First-principles data

Within r²SCAN, tetragonal HfZr2TiN [P4/mmm, tetragonal] is found to have a perceptual lightness L* of 75, a CIELAB a* (+ red, − green) of 1, a colour coordinate b* of 3 and a C*_ab of 3.
Within r2SCAN+rVV10, orthorhombic K4BaV2S8 [Ibam, orthorhombic] (remark: without LO-TO splitting) is found to have an ω_max(Γ) of 520 cm^-1.
monoclinic AgNiPS4 [C2/m, monoclinic] was studied in r2SCAN+rVV10, where its maximum local moment m_max equals 1.40 μB, its μ_0M equals 0.00 T and its lowest energy among non-FM spin configurations, referenced to FM equals -18 meV per magnetic atom.
tetragonal LaRuRhGa2 [I-4m2, tetragonal] was studied in r²SCAN, where its real part of the dielectric function at 633 nm equals -3.6 and its imaginary part of the dielectric constant at a wavelength of 633 nm equals 24.
TiSi2C3 [P63mc] (+2% uniaxial strain along [0001]) was studied in GGA-PBEsol, where its wavenumber of the lowest-lying optical phonon at the Brillouin zone centre (negative if imaginary) equals 44.24 cm^-1, its lattice thermal conductivity at 300 K, averaged over x, y and z equals 112.2 W m-1 K-1, its κ_L perpendicular to c at 300 K equals 145.5 W m-1 K-1, its κ_L along the c axis at 300 K equals 45.55 W m-1 K-1 and its average lattice thermal conductivity of the isotopically pure crystal at 300 K equals 125.0 W m-1 K-1.
Within r²SCAN, tetragonal La2Ni4InSi3 [P-4m2, tetragonal] is found to have an interband ε_2 at 3 eV of 11 and an interband ε_2 at 5 eV of 9.0.
rhombohedral NaLi3MnH6 [R-3m, rhombohedral] was studied in r²SCAN, where its EFG V_zz (H) equals 0.65 ×10²¹ V/m², its asymmetry parameter of the electric field gradient at H equals 0.04, its absolute value of eQV_zz/h at the hydrogen nucleus equals 0.045 MHz and its position of the highest-frequency peak in the hydrogen NQR spectrum equals 0.034 MHz.
Within r²SCAN, tetragonal AgCuCdSiSe4 [I-4, tetragonal] (temperature: 300 K) is found to have a frequency at which the normalised accumulated lattice thermal conductivity for 100 nm crystallites reaches 50% of 30 cm^-1 and a frequency at which the normalised accumulated lattice thermal conductivity for 100 nm crystallites reaches 90% of 91 cm^-1.
Within r2SCAN+rVV10, PbCd3Cl8 [R-3m] is found to have an electron effective mass in the ab plane of 0.44 m0 and an electron effective mass along c of 0.54 m0.
tetragonal Mn3Co4Al [I4/mmm, tetragonal] was studied in GGA-PBEsol, where its resistivity at 300 K with current parallel to a equals 33 μΩ·cm and its ρ (I ∥ c) at 300 K equals 52 μΩ·cm.
triclinic C14H14N2S3 [P-1, triclinic] was studied in r2SCAN+rVV10 shifted to the HSE06 gap, where its n(0) equals 1.96, its optical permittivity ε_opt equals 3.84, its real refractive index (589 nm) equals 2.10, its Δn(λ → ∞) equals 0.541, its birefringence (λ = 589 nm) equals 0.786 and its absorption threshold for vertical transitions at α = 1 μm⁻¹ equals 2.92 eV.
Within r2SCAN+U, rhombohedral Ra2CoB6O12 [R-3, rhombohedral] is found to have a μ_0M of 0.14 T.
Within r²SCAN, cubic NiIn2 [Fm-3m, cubic] is found to have a C11 of 153 GPa, a C12 of 62.0 GPa and a C44 of 37.6 GPa.
GdPb [P4/mmm] was studied in r²SCAN, where its K_0 equals 58 GPa.
monoclinic BaAuH2 [P2_1/c, monoclinic] was studied in r2SCAN shifted to the HSE06 gap, where its calculated optical absorption onset relative to E_g equals 0.58 eV, its absorption threshold for vertical transitions at α = 10 μm⁻¹ equals 2.74 eV, its direct-transition absorption coefficient α(589 nm) equals 0.00 per μm and its maximum theoretical PV efficiency for a 0.5-micrometer-thick absorber (direct absorption only) equals 11.8 %.
Within r2SCAN+rVV10 shifted to the HSE06 gap, orthorhombic Na2AgCaBr5 [Cmc2_1, orthorhombic] is found to have an absorption threshold for vertical transitions at α = 1 μm⁻¹ of 4.27 eV, a calculated optical absorption onset relative to E_g of 0.17 eV, an absorption threshold for vertical transitions at α = 10 μm⁻¹ of 5.42 eV, a direct-transition absorption coefficient α(589 nm) of 0.00 per μm and a maximum theoretical PV efficiency for a 0.5-micrometer-thick absorber (direct absorption only) of 0.0 %.